1. L12 Zr3Al: DFT-r2SCAN total e–ph coupling constant 0.45, relative contribution of the three lowest phonon branches to λ 30 %, critical temperature for superconductivity 0.67 K, superconducting critical temperature Tc (anisotropic calculation) 0.71 K, Tc^McMillan 0.75 K, Allen–Dynes Tc 0.76 K [observed: superconducting temperature 0.73 K]
2. Cu3Au-type Pt3Sn, Li-for-Sn substitution (Li_Sn), sublattice concentration 1/8: DFT-r2SCAN lattice parameter a 4.004 Å, doped-site bond distance d_avg, averaged over the 12 nearest neighbours 2.786 Å, per-atom volume change ΔV/V0 -1.555 %
3. Ti9Ta4Al11 (Cmmm): DFT-r2SCAN g(EF) 0.53 per eV per atom
4. Mg2Si (Fm-3m), (111) surface, 3.7 Å film: DFT-r2SCAN mean nearest-neighbor separation 2.692 Å, film thickness measured between the outermost atomic centers 1.515 Å, separation of the closest pair of atoms 2.692 Å
5. LaCo2Sb2 (I4/mmm): DFT-r2SCAN unsigned quadrupole coupling constant (QCC) of Co 43.9 MHz, highest NQR transition frequency for Co 9.39 MHz, Sb-site Vzz 20.8 ×10²¹ V/m², (Vxx − Vyy)/Vzz at the Sb site 0.00, unsigned quadrupole coupling constant (QCC) of Sb 273 MHz, highest NQR transition frequency for Sb 81.8 MHz
6. V4O9 (Cmmm): r²SCAN+U shifted to the HSE06 gap refractive index n along [100] at λ = 589 nm 2.71, refractive index along the b axis at 589 nm 2.38, refractive index nc at 589 nm 3.11
7. SrCd2TeO6 (R-3): r²SCAN+D4 static dielectric constant κ 15.9
8. PbBAsS4 (P21): r²SCAN shifted to the HSE06 gap + SOC calculated absorption edge offset above Eg 0.01 eV, direct-transition absorption onset at α = 10 × 10⁴ cm⁻¹ 2.86 eV, coefficient of direct absorption for 589 nm light 0.00 per μm, η_max of an ideal 0.5 μm thick solar cell (direct transitions only) 12.2 %